Computed values

ordered Zr2FePtSb1.5As0.5 (No. 5); DFT-PBEsol; volume 19 Å³/atom
Ba4PC (No. 10); BEEF-vdW; volume 46 Å³/atom